Computed values

Ba6PdPt2Ag [R3] by r2SCAN -> plasma frequency 2.08 eV, root-mean-square Fermi velocity 3.16 ×10⁵ m/s, product of electrical resistivity ρ and carrier mean free path λ 39.6 ×10⁻¹⁶ Ω m², minimum plasma energy ħω_p 1.99 eV, maximum plasma energy ħω_p 2.26 eV, ρλ product along the best axis 35.7 ×10⁻¹⁶ Ω m²
Ba3Mg4Ag2 [C2/m] by r2SCAN -> plasma frequency 2.86 eV, root-mean-square Fermi velocity 3.36 ×10⁵ m/s, product of electrical resistivity ρ and carrier mean free path λ 22.8 ×10⁻¹⁶ Ω m², minimum plasma energy ħω_p 2.34 eV, maximum plasma energy ħω_p 3.23 eV, ρλ product along the best axis 18.7 ×10⁻¹⁶ Ω m²
Zr4AuGeC2 [P-6m2] by r2SCAN -> plasma frequency 3.40 eV, root-mean-square Fermi velocity 4.16 ×10⁵ m/s, product of electrical resistivity ρ and carrier mean free path λ 19.6 ×10⁻¹⁶ Ω m², minimum plasma energy ħω_p 1.96 eV, maximum plasma energy ħω_p 3.93 eV, ρλ product along the best axis 15.3 ×10⁻¹⁶ Ω m²
Ca2LaCu4Ga2 [C2/m] by r2SCAN -> plasma frequency 3.53 eV, root-mean-square Fermi velocity 4.35 ×10⁵ m/s, product of electrical resistivity ρ and carrier mean free path λ 19.0 ×10⁻¹⁶ Ω m², minimum plasma energy ħω_p 2.78 eV, maximum plasma energy ħω_p 4.46 eV, ρλ product along the best axis 13.5 ×10⁻¹⁶ Ω m²
Hf4Ti2C3P3 [C2/c] by r2SCAN -> plasma frequency 4.08 eV, root-mean-square Fermi velocity 4.41 ×10⁵ m/s, product of electrical resistivity ρ and carrier mean free path λ 13.6 ×10⁻¹⁶ Ω m², minimum plasma energy ħω_p 2.06 eV, maximum plasma energy ħω_p 4.80 eV, ρλ product along the best axis 9.81 ×10⁻¹⁶ Ω m²
MgHf4Te8 [R-3m] by r2SCAN+rVV10 -> plasma frequency 2.81 eV, root-mean-square Fermi velocity 4.86 ×10⁵ m/s, product of electrical resistivity ρ and carrier mean free path λ 31.2 ×10⁻¹⁶ Ω m², minimum plasma energy ħω_p 1.61 eV, maximum plasma energy ħω_p 3.25 eV, ρλ product along the best axis 23.5 ×10⁻¹⁶ Ω m²
Ca2Rh3PdGe4 [P-4m2] by r2SCAN -> plasma frequency 4.00 eV, root-mean-square Fermi velocity 4.14 ×10⁵ m/s, product of electrical resistivity ρ and carrier mean free path λ 13.7 ×10⁻¹⁶ Ω m², minimum plasma energy ħω_p 2.89 eV, maximum plasma energy ħω_p 4.46 eV, ρλ product along the best axis 11.1 ×10⁻¹⁶ Ω m²
ScHfIr [Pnma] by r2SCAN -> plasma frequency 2.79 eV, root-mean-square Fermi velocity 2.57 ×10⁵ m/s, product of electrical resistivity ρ and carrier mean free path λ 17.3 ×10⁻¹⁶ Ω m², minimum plasma energy ħω_p 2.15 eV, maximum plasma energy ħω_p 3.50 eV, ρλ product along the best axis 11.5 ×10⁻¹⁶ Ω m²
CsNiPu2S4 [Cmcm] by r2SCAN -> plasma frequency 0.99 eV, root-mean-square Fermi velocity 1.63 ×10⁵ m/s, product of electrical resistivity ρ and carrier mean free path λ 87.2 ×10⁻¹⁶ Ω m², minimum plasma energy ħω_p 0.56 eV, maximum plasma energy ħω_p 1.22 eV, ρλ product along the best axis 55.2 ×10⁻¹⁶ Ω m²
Ti4NbB6 [Cmmm] by r2SCAN -> plasma frequency 3.71 eV, root-mean-square Fermi velocity 3.51 ×10⁵ m/s, product of electrical resistivity ρ and carrier mean free path λ 13.6 ×10⁻¹⁶ Ω m², minimum plasma energy ħω_p 2.65 eV, maximum plasma energy ħω_p 4.97 eV, ρλ product along the best axis 7.81 ×10⁻¹⁶ Ω m²
BaSrAg2In2 [P-3m1] by r2SCAN -> plasma frequency 3.88 eV, root-mean-square Fermi velocity 5.41 ×10⁵ m/s, product of electrical resistivity ρ and carrier mean free path λ 19.6 ×10⁻¹⁶ Ω m², minimum plasma energy ħω_p 1.74 eV, maximum plasma energy ħω_p 4.59 eV, ρλ product along the best axis 13.9 ×10⁻¹⁶ Ω m²
Ni2IrSn [P4/mmm] by r2SCAN -> plasma frequency 4.08 eV, root-mean-square Fermi velocity 3.93 ×10⁵ m/s, product of electrical resistivity ρ and carrier mean free path λ 13.1 ×10⁻¹⁶ Ω m², minimum plasma energy ħω_p 3.19 eV, maximum plasma energy ħω_p 4.46 eV, ρλ product along the best axis 11.8 ×10⁻¹⁶ Ω m²
Ba2Pd6BiTe [C2/m] by r2SCAN+rVV10 -> plasma frequency 2.69 eV, root-mean-square Fermi velocity 4.35 ×10⁵ m/s, product of electrical resistivity ρ and carrier mean free path λ 31.4 ×10⁻¹⁶ Ω m², minimum plasma energy ħω_p 2.52 eV, maximum plasma energy ħω_p 2.90 eV, ρλ product along the best axis 27.7 ×10⁻¹⁶ Ω m²
Sr2Cu2In [Cmmm] by r2SCAN -> plasma frequency 4.67 eV, root-mean-square Fermi velocity 5.98 ×10⁵ m/s, product of electrical resistivity ρ and carrier mean free path λ 15.0 ×10⁻¹⁶ Ω m², minimum plasma energy ħω_p 4.09 eV, maximum plasma energy ħω_p 4.95 eV, ρλ product along the best axis 13.1 ×10⁻¹⁶ Ω m²
Sc6Ir5Zn [Immm] by r2SCAN -> plasma frequency 3.41 eV, root-mean-square Fermi velocity 4.47 ×10⁵ m/s, product of electrical resistivity ρ and carrier mean free path λ 20.4 ×10⁻¹⁶ Ω m², minimum plasma energy ħω_p 3.11 eV, maximum plasma energy ħω_p 3.56 eV, ρλ product along the best axis 18.1 ×10⁻¹⁶ Ω m²
Ti4Al2ON [P-3m1] by r2SCAN -> plasma frequency 3.00 eV, root-mean-square Fermi velocity 2.66 ×10⁵ m/s, product of electrical resistivity ρ and carrier mean free path λ 16.1 ×10⁻¹⁶ Ω m², minimum plasma energy ħω_p 2.09 eV, maximum plasma energy ħω_p 3.37 eV, ρλ product along the best axis 13.2 ×10⁻¹⁶ Ω m²
Ca2MgAu2In3 [Cm] by r2SCAN -> plasma frequency 4.26 eV, root-mean-square Fermi velocity 7.00 ×10⁵ m/s, product of electrical resistivity ρ and carrier mean free path λ 20.5 ×10⁻¹⁶ Ω m², minimum plasma energy ħω_p 4.01 eV, maximum plasma energy ħω_p 4.63 eV, ρλ product along the best axis 17.7 ×10⁻¹⁶ Ω m²
Rh3SnTe5 [P2/m] by r2SCAN -> plasma frequency 2.26 eV, root-mean-square Fermi velocity 3.59 ×10⁵ m/s, product of electrical resistivity ρ and carrier mean free path λ 36.8 ×10⁻¹⁶ Ω m², minimum plasma energy ħω_p 1.31 eV, maximum plasma energy ħω_p 2.87 eV, ρλ product along the best axis 24.6 ×10⁻¹⁶ Ω m²
Ba5Au2N2 [C2/m] by r2SCAN+rVV10 -> plasma frequency 1.67 eV, root-mean-square Fermi velocity 3.69 ×10⁵ m/s, product of electrical resistivity ρ and carrier mean free path λ 68.4 ×10⁻¹⁶ Ω m², minimum plasma energy ħω_p 1.49 eV, maximum plasma energy ħω_p 1.93 eV, ρλ product along the best axis 54.9 ×10⁻¹⁶ Ω m²
Y5Pd4Ag [P4/mmm] by r2SCAN -> plasma frequency 5.44 eV, root-mean-square Fermi velocity 6.39 ×10⁵ m/s, product of electrical resistivity ρ and carrier mean free path λ 11.1 ×10⁻¹⁶ Ω m², minimum plasma energy ħω_p 5.38 eV, maximum plasma energy ħω_p 5.55 eV, ρλ product along the best axis 11.0 ×10⁻¹⁶ Ω m²
Y5Mg [P4/mmm] by r2SCAN -> plasma frequency 2.63 eV, root-mean-square Fermi velocity 2.88 ×10⁵ m/s, product of electrical resistivity ρ and carrier mean free path λ 21.3 ×10⁻¹⁶ Ω m², minimum plasma energy ħω_p 1.09 eV, maximum plasma energy ħω_p 3.13 eV, ρλ product along the best axis 15.1 ×10⁻¹⁶ Ω m²
La2MoCrC3 [Cm] by r2SCAN -> plasma frequency 1.98 eV, root-mean-square Fermi velocity 2.12 ×10⁵ m/s, product of electrical resistivity ρ and carrier mean free path λ 29.0 ×10⁻¹⁶ Ω m², minimum plasma energy ħω_p 1.50 eV, maximum plasma energy ħω_p 2.27 eV, ρλ product along the best axis 22.4 ×10⁻¹⁶ Ω m²
YPd4Au2 [I4/mmm] by r2SCAN -> plasma frequency 4.22 eV, root-mean-square Fermi velocity 5.96 ×10⁵ m/s, product of electrical resistivity ρ and carrier mean free path λ 17.8 ×10⁻¹⁶ Ω m², minimum plasma energy ħω_p 3.94 eV, maximum plasma energy ħω_p 4.72 eV, ρλ product along the best axis 14.6 ×10⁻¹⁶ Ω m²
Ti4SiC2 [Cmcm] by r2SCAN -> plasma frequency 3.29 eV, root-mean-square Fermi velocity 3.49 ×10⁵ m/s, product of electrical resistivity ρ and carrier mean free path λ 16.4 ×10⁻¹⁶ Ω m², minimum plasma energy ħω_p 2.66 eV, maximum plasma energy ħω_p 4.25 eV, ρλ product along the best axis 9.92 ×10⁻¹⁶ Ω m²